Calculated properties

According to HSE06, half-Heusler ErNiBi in F-43m has a unit cell volume of 262.3 Å³, a number of formula units Z of 4 and a volume per atom of 21.86 Å³. According to vdW-DF3-opt1, V2TaGe6 in C222 has a unit cell volume (18 atoms) of 268.9 Å³ and a volume per atom of 14.94 Å³. At the SevenNet-0 (machine-learned potential) level, SrAg2Se2 in I4/mmm shows a unit cell volume (10 atoms) of 239.5 Å³. According to r2SCAN+U, Ba2TiReO6 in Fm-3m has a volume of the conventional unit cell (Z = 4) of 519.6 Å³. According to PBE, HoCoGe in Pnma has a conventional cell volume (Z = 4) of 207.5 Å³. At the HSE06 level, InNaO2 in R-3m shows a unit-cell volume (hexagonal axes, Z = 3) of 148.8 Å³ and a volume per atom of 12.40 Å³. At the PBEsol level, BaPd2PAs in P4mm shows a unit cell volume of 103.1 Å³ and a number of atoms in the cell of 5. According to r2SCAN+rVV10, double perovskite BiLaSr2O6 has a cell volume V of 314.6 Å³ and a number of formula units Z of 2. According to HSE06, MnCuAs in P4/nmm (remark: not the ground state; doubtful: it relaxed to a cell whose proportions differ from the given one's by over 8%) has a unit cell volume of 97.21 Å³ and a number of formula units Z of 2. According to PBEsol, Tl3AsO3 in R3m has a unit cell volume (hexagonal axes, Z = 3) of 419.5 Å³ and a volume per atom of 19.98 Å³. At the PBEsol level, Mg3ZnSe4 in P-43m shows a unit cell volume (8 atoms) of 201.6 Å³ and a volume per atom of 25.21 Å³. At the SevenNet-l3i5 (machine-learned potential) level, Zn2Cd2Se3Te in Pmm2 shows a cell volume V of 224.6 Å³ and a number of formula units Z of 1. According to r2SCAN, Y5Si2Te in I4/mcm has a volume of the unit cell of 824.0 Å³ and a number of atoms in the cell of 32. At the WC level, Ta2Nb2CN in P-3m1 shows a cell volume V of 81.45 Å³ and a number of atoms in the cell of 6. According to PET-OMat-S (machine-learned potential), Cd6PbTe7 in R3m has a conventional cell volume (hexagonal axes) of 1593 Å³ and a number of atoms in the cell of 42. At the LDA level, CaPbH4 in P-6m2 shows a unit cell volume of 65.56 Å³ and a number of atoms in the cell of 6.